Simulation summary

1. CdRh2O4 [Fd-3m], carriers: electrons, per-atom: 0.1: r2SCAN meta-GGA r2SCAN superconducting transition temperature at a doping of 0.1 electrons per atom 0.6 K, superconducting critical temperature Tc at an electron doping of 0.1 per atom (anisotropic theory, r2SCAN) 0.6 K, r2SCAN electron-phonon coupling constant λ at a doping of 0.1 electrons per atom 0.39, r2SCAN logarithmically averaged phonon energy ħω_log with 0.1 added electrons per atom 20.7 meV